Simulation summary

We ran N12 on cubic Zn3BeS4 (P-43m, cubic) ([001] axis strained uniaxially by -0.8%) and found that its mean high-frequency relative permittivity is 5.340, its direction-averaged n(0) is 2.311 and its birefringence (ne − no) is -0.008. When monoclinic In2RhBa2 (C2/m, monoclinic) is calculated with r2SCAN meta-GGA, the V/N is 32.4 A^3/atom. When tetragonal ZnPt6Mo (P4/mmm, tetragonal) is calculated with r2SCAN meta-GGA, the asymmetry parameter η of the Mo EFG tensor is 0.00, the Vzz(Zn) is 0.95 ×10²¹ V/m² and the asymmetry parameter η of the Zn EFG tensor is 0.00. When tetragonal GaRu2W (P4/mmm, tetragonal) is calculated with r2SCAN meta-GGA, the bulk elastic modulus is 275 GPa. When tetragonal Pt2V5Ta (P-4m2, tetragonal) is calculated with r2SCAN meta-GGA, the maximum integrated spin magnetization within an atomic sphere is 0.92 μ_B, the average spin splitting within 1 eV below the valence band maximum is 0.015 eV, the average spin splitting in the lowest 1 eV of unoccupied states is 0.033 eV and the max. current spin polarization P_max is 6 %. When tetragonal GaInTi6N2 (P4/mmm, tetragonal) is calculated with r2SCAN meta-GGA, the V/N is 14.2 A^3/atom. We ran r²SCAN+rVV10 on P63/mmc Re(0001) on R-3c InBO3(10-11) and found that its smallest cross-interface atomic separation is 2.11 Å and its potential step due to the interface dipole is 0.604 eV. We ran HSE06 + spin-orbit coupling on holes in KLaS2 (R-3m) and found that its max. power factor/τ (T = 300 K) is 16 ×10¹⁰ W/(m K² s), its max. power factor/τ (T = 600 K) is 36 ×10¹⁰ W/(m K² s) and its max. power factor/τ (T = 900 K) is 49 ×10¹⁰ W/(m K² s).